formula	symmetry	functional	distance to the convex hull [meV atom⁻¹]	cohesive energy per atom [eV atom⁻¹]	density of states at the Fermi energy [per eV per atom]	γ_band [mJ/(mol K²)]	calculated density [g/cc]
GaInV₄C₂	P-6m2, #187	r2SCAN meta-GGA	6	5.40	0.61	11.44	6.84
Ga₂Co₃Y	P-62m, #189	r2SCAN meta-GGA	55	4.33	0.57	7.98	7.46